First-principles data

Q: What does first-order quasi-harmonic phonons in HSE06 (with r2SCAN's k-mesh correction) give for cubic Laves phase SrPd2 [Fd-3m]?
A: The mean linear thermal expansivity α_V/3 at 300 K from HSE06 is 15.28 10⁻⁶/K, the mean linear thermal expansion coefficient from 300 to 1000 K calculated with HSE06 is 15.7 10⁻⁶/K, the HSE06 Grüneisen parameter γ at 300 K is 1.88, the HSE06 thermal pressure coefficient at 300 K is 3.72 MPa/K, the HSE06 bulk modulus (Reuss average) at 300 K is 77.4 GPa and the heat capacity at constant pressure at 300 K by HSE06 is 75.3 J/(mol K).